{"formula": "SnCa2Sr", "sg": "Cmcm, no. 63", "xc": "r²SCAN", "formation energy from the elements [eV/atom]": -0.52}
{"formula": "K2RuF6", "sg": "P-3m1", "xc": "LDA", "remark": "doubtful: it includes the strain energy of another functional's geometry", "formation energy from the elements [eV/atom]": -2.53}
{"formula": "Sn2TaO6", "sg": "Pnna", "xc": "r2SCAN+rVV10", "formation energy from the elements [eV/atom]": -2.36}
{"formula": "MgCd5S4TeSe", "sg": "Pm, no. 6", "xc": "r²SCAN", "formation energy from the elements [eV/atom]": -0.87}
{"formula": "WCo2", "sg": "Fd-3m", "xc": "SevenNet-0 (machine-learned potential)", "formation energy from the elements [eV/atom]": -0.10}
{"formula": "Cd4P2I3", "sg": "Pbca, no. 61", "xc": "optB86b-vdW", "formation energy from the elements [eV/atom]": -0.34}
{"formula": "La2TaNb3Au4", "sg": "C222", "xc": "BLYP", "remark": "doubtful: it includes the strain energy of another functional's geometry", "formation energy from the elements [eV/atom]": -0.17}
{"formula": "CrInCaF6", "sg": "P312, no. 149", "xc": "PBEsol", "formation energy from the elements [eV/atom]": -2.81}
{"formula": "Sn2NbTe4", "sg": "C2/m", "xc": "r²SCAN", "formation energy from the elements [eV/atom]": -0.21}
{"formula": "RhS2O6F2", "sg": "P-1, no. 2", "xc": "r2SCAN+rVV10", "formation energy from the elements [eV/atom]": -1.37}
{"formula": "Sn2SiSe3S", "sg": "Cc, no. 9", "xc": "LDA", "remark": "doubtful: it includes the strain energy of another functional's geometry", "formation energy from the elements [eV/atom]": -0.39}
{"formula": "YSb3S4Br4", "sg": "Pm", "xc": "r²SCAN", "formation energy from the elements [eV/atom]": -0.93}
{"formula": "Pt4La3", "sg": "R-3, no. 148", "xc": "r²SCAN", "formation energy from the elements [eV/atom]": -1.23}
{"formula": "HoPd2Si", "sg": "Pnma", "xc": "r²SCAN", "formation energy from the elements [eV/atom]": -1.03}
{"formula": "Ti2SrF10", "sg": "C2/c, no. 15", "xc": "r²SCAN", "formation energy from the elements [eV/atom]": -3.79}
{"formula": "Ru2WV3", "sg": "P4/mmm, no. 123", "xc": "r²SCAN", "formation energy from the elements [eV/atom]": -0.27}
{"formula": "BaLaAg5Al5", "sg": "Pmmm", "xc": "r²SCAN", "formation energy from the elements [eV/atom]": -0.31}
{"formula": "AuAg2Mg2", "sg": "C2/m, no. 12", "xc": "r²SCAN", "formation energy from the elements [eV/atom]": -0.30}
{"formula": "Li2SiTeS2", "sg": "Cmc21, no. 36", "xc": "r²SCAN", "formation energy from the elements [eV/atom]": -1.01}
{"formula": "BaMg2N2", "sg": "I4/mmm", "xc": "r²SCAN", "formation energy from the elements [eV/atom]": -0.77}
{"formula": "CdBi7Ge8Te20", "sg": "P3m1, no. 156", "xc": "r2SCAN+D4", "formation energy from the elements [eV/atom]": -0.15}
{"formula": "PaGeSe3", "sg": "Pmc21, no. 26", "xc": "r2SCAN+rVV10", "formation energy from the elements [eV/atom]": -1.01}
{"formula": "V2FeO6", "sg": "C2/m, no. 12", "xc": "r2SCAN+U", "formation energy from the elements [eV/atom]": -2.19, "experiment": "V2FeO6 (phase not stated): formation enthalpy = -1899 kJ/mol (298 K)"}
{"formula": "AlAu2Sr2", "sg": "Fdd2, no. 43", "xc": "r²SCAN", "formation energy from the elements [eV/atom]": -0.70}